Calculated properties

Calculations on Sc4GaS3 [No. 139] with r²SCAN yield a mass density of 3.87 g/cm³, an energy above the convex hull of competing phases of 23 meV/atom, an energy of cohesion of 5.23 eV atom⁻¹ and a DOS at E_F of 0.25 per eV per atom.
Calculations on half-Heusler HfIrBi [No. 216] with r²SCAN yield a mass density of 14.57 g/cm³, a nearest-neighbor distance averaged over all atoms of 2.779 angstrom, a cell parameter a of 6.418 angstrom and an average distance from the Ir site to its 8 nearest neighbors of 2.779 angstrom.
With r2SCAN+rVV10, we obtain for BiGa2O5 [No. 15] a mass density of 7.64 g/cm³, an energy above the convex hull of competing phases of 66 meV/atom and an energy of cohesion of 4.57 eV atom⁻¹.
Calculations on BaCaO2 [No. 51] with r²SCAN yield a mass density of 4.939 g/cm³, a nearest-neighbor distance averaged over all atoms of 2.602 angstrom, an avg. distance from Ba to its 6 NNs of 2.604 angstrom and an avg. distance from Ca to its 6 NNs of 2.604 angstrom.
With r2SCAN+rVV10, we obtain for PbLa3Sb4S12 [No. 1] a mass density of 5.05 g/cm³, an energy above the convex hull of competing phases of 64 meV/atom, an energy of cohesion of 4.33 eV atom⁻¹ and a DOS at E_F of 0.33 per eV per atom.
Calculations on SrCuRuO5 [C2/c] with r²SCAN yield a mass density of 5.47 g/cm³.
With r²SCAN, we obtain for Sr2ZrTi(BO3)4 [No. 148] a mass density of 3.89 g/cm³, an energy above the convex hull of competing phases of 11 meV/atom and an energy of cohesion of 6.75 eV atom⁻¹.
Calculations on Ba3Ca4H12Cl2 [No. 174] with r²SCAN yield a mass density of 3.27 g/cm³, an energy above the convex hull of competing phases of 66 meV/atom and an energy of cohesion of 3.09 eV atom⁻¹.
Calculations on Li2CaSiO4 (lithium calcium silicate) [No. 121] with r2SCAN+rVV10 yield a mass density of 3.00 g/cm³, an energy above the convex hull of competing phases of -26 meV/atom and an energy of cohesion of 5.65 eV atom⁻¹.
With r²SCAN, we obtain for BaSnSb2S6 [No. 163] a mass density of 4.22 g/cm³, an energy above the convex hull of competing phases of 40 meV/atom and an energy of cohesion of 3.62 eV atom⁻¹.
With r²SCAN, we obtain for Ti24Al8C16O [No. 156] (spin-unpolarized) a mass density of 4.24 g/cm³, an energy of cohesion of 6.37 eV atom⁻¹ and a DOS at E_F of 0.284 per eV per atom.
Calculations on Ti4N5 [No. 12] with r²SCAN yield a mass density of 4.67 g/cm³, an energy above the convex hull of competing phases of 27 meV/atom, an energy of cohesion of 6.48 eV atom⁻¹ and a DOS at E_F of 0.21 per eV per atom.